First-principles data

Formula	Symmetry	Functional	Average energy of the polar longitudinal-optic modes [meV]
boron sulfide (B2S3)	P21/c, no. 14	r²SCAN+rVV10 and r²SCAN	89
CaAg2Te2	P-3m1, no. 164	r²SCAN+rVV10 and r²SCAN	21
ZnAl2Te2Se2	P1, no. 1	r²SCAN+rVV10 and r²SCAN	34
ordered GaAs0.875P0.125	F-43m, no. 216	r²SCAN	37